At the HSE06 level, Cu2SO4 (No. 15) shows a theoretical band-gap energy of 3.0 eV. According to r2SCAN, Mg3Cu4Ga2 (C2/m) has a DOS at EF of 0.24 per eV per atom. At the PBEsol level, titanite-type CaGe2O5 (No. 15) shows a theoretical band-gap energy of 2.7 eV. At the r2SCAN level, RuIrTe4 (P2/m) shows a mean Bader charge on ruthenium atoms of -0.08 e, a mean Bader charge on iridium atoms of -0.40 e and a mean Bader charge on tellurium atoms of 0.12 e. At the PBEsol level, Ti4Si3C (No. 221) (remark: doubtful: the cell and its end members may not have kept one structure) shows a ΔH_mix relative to TiC (Fm-3m) and TiSi (Fm-3m) of 297.7 meV per atom. According to derived from r2SCAN and from AFQMC on cohesion (with the RPA's size correction), zircon-type ScAsO4 (No. 141) has an E_coh/V (AFQMC) of 0.4812 eV/Å³. According to r2SCAN shifted to the HSE06 gap, Sr3MgNb2O9 (No. 164) has a long-wavelength limit of the optical refractive index n∞ of 2.04, an optical permittivity ε_opt of 4.18, a n at 589 nm of 2.09, a static electronic birefringence of 0.024, a Δn(589 nm) of 0.027 and an Abbe number (νd) of 29. At the r2SCAN level, Nb10Ge6C (P-31m) shows a product of resistivity and electron mean free path along the least favourable axis of 17.3 ×10⁻¹⁶ Ω m². According to r2SCAN, La2BiAsO4Te2 (No. 38) (remark: without LO-TO splitting) has an ω_max(Γ) of 545 cm^-1. At the HSE06 level, TlCuPdF5 (No. 74) shows a highest Cu on-site moment magnitude within atom-centered spheres of 0.83 μ_B. According to MACE-MPA-0 (machine-learned potential), LuScGe2 (No. 38) has a lowest q = 0 optical phonon frequency ν_opt (minus sign if imaginary) of 93.83 cm^-1. At the HSE06 level, CsMnS2 (No. 15) shows a theoretical band-gap energy of 1.2 eV.